Simulation summary

At the HSE06 hybrid DFT level, ScAsO3 in R3m shows a cell volume V (hexagonal axes) of 218.4 Å³, a number of atoms in the cell of 15 and a volume per atom of 14.56 Å³.

According to PET-MAD-S 1.6+D3(BJ) (machine-learned potential), monoclinic WMoSSe3 in #6 has a cell volume V of 241.5 Å³, a number of formula units Z of 2 and a volume per atom of 20.12 Å³.

At the DFT (PBEsol) level, tetragonal NaMnSb in #129 (remark: not the ground state) shows a cell volume V of 137.9 Å³ and a number of formula units Z of 2.

At the DFT (PBEsol) level, rhombohedral ScGe3O6H3 in #160 shows a cell volume V (hexagonal axes) of 523.6 Å³ and a number of formula units Z of 3.

According to rev-vdW-DF2, HfZr2TaSe8 in C2/m has a cell volume V (24 atoms) of 589.0 Å³.

At the SevenNet-0 (machine-learned potential) level, trigonal La2Al2Pb3Ge in #156 shows a cell volume V (8 atoms) of 228.4 Å³.

At the PET-OMAD-S (machine-learned potential) level, orthorhombic CdZn4S5 in #44 shows a cell volume V of 404.2 Å³ and a number of atoms in the cell of 20.

According to r2SCAN meta-GGA, K3CuSb2 in P21/c has a cell volume V of 1723 Å³ and a number of atoms in the cell of 48.

According to HISS, cubic HfPdAgAl in #216 has a cell volume V of 271.0 Å³ and a number of atoms in the cell of 16.

According to HSE06 hybrid DFT, tetragonal Er2RuAu3Sn2 in #115 (remark: doubtful) has a cell volume V of 163.8 Å³ and a number of formula units Z of 1.

According to DFT (PBEsol), SrZn2N2 in P-3m1 has a cell volume V (5 atoms) of 66.67 Å³ and a volume per atom of 13.33 Å³.

At the DFT (PBEsol) level, cubic CsLi3Ta4O12 in #204 shows a cell volume V of 461.2 Å³, a number of atoms in the cell of 40 and a volume per atom of 11.53 Å³.

According to r2SCAN+rVV10, trigonal InGa3Se3S in #156 has a cell volume V of 199.4 Å³ and a number of formula units Z of 1.

According to DFT (PBEsol), Zr4N5 in C2/m has a cell volume V (18 atoms) of 233.1 Å³.

According to MACE-MPA-0 (machine-learned potential), tetragonal DyNbS4 in #119 has a cell volume V of 311.7 Å³ and a number of atoms in the cell of 12.

According to r2SCAN meta-GGA, tetragonal Hf2NbGe2 in #127 has a cell volume V (Z = 2) of 180.1 Å³.

According to PET-OMat-S (machine-learned potential), tetragonal SrLiMnAs2 in #119 has a cell volume V (Z = 2) of 210.2 Å³ and a volume per atom of 21.02 Å³.

At the PET-OMat-S (machine-learned potential) level, Cd3Hg2Te5 in I-4m2 shows a cell volume V of 732.9 Å³ and a number of formula units Z of 2.

At the vdW-DF-cx level, Sr2RuGa in R3m shows a cell volume V (hexagonal axes) of 374.1 Å³ and a number of atoms in the cell of 12.

According to rev-vdW-DF2, MoReS4 in P-6m2 has a cell volume V of 106.0 Å³ and a number of formula units Z of 1.

According to TM, tetragonal LiPdAu6 in #139 has a cell volume V of 259.7 Å³ and a number of atoms in the cell of 16.

According to r2SCAN meta-GGA, hexagonal Na2Sb in #189 has a cell volume V (Z = 3) of 241.8 Å³ and a volume per atom of 26.87 Å³.

At the r2SCAN+D3(BJ) level, triclinic C22H10Cl4N2 in #2 shows a cell volume V of 460.8 Å³ and a number of atoms in the cell of 38.

According to r2SCAN meta-GGA, monoclinic Ba3B6O11(OH)2 in #7 has a cell volume V (Z = 2) of 554.9 Å³ and a volume per atom of 11.56 Å³.

According to r2SCAN+rVV10, monoclinic LaYSc2Te6 in #11 has a cell volume V (Z = 2) of 618.2 Å³.

At the DFT (PBEsol) level, monoclinic Sc8C2N2Se3S in #12 shows a cell volume V of 485.0 Å³ and a number of formula units Z of 2.

At the r2SCAN meta-GGA level, tetragonal NaLiAl2Te4 in #82 shows a cell volume V (16 atoms) of 517.9 Å³.

At the vdW-DF3-opt1 level, RhPt2Ge2 in P-3m1 shows a cell volume V of 81.86 Å³ and a number of formula units Z of 1.

At the DFT (PBEsol) level, D03 Fe3Ni shows a cell volume V of 177.5 Å³ and a number of atoms in the cell of 16.

According to HSE12, InGa2N2As in Cm has a cell volume V of 189.3 Å³ and a number of formula units Z of 2.

At the r2SCAN meta-GGA level, tetragonal LiMgPt2 in #139 shows a cell volume V (8 atoms) of 115.8 Å³.

At the r2SCAN+rVV10 level, triclinic Hg3Bi4Sb2 in #2 shows a cell volume V (Z = 2) of 552.1 Å³.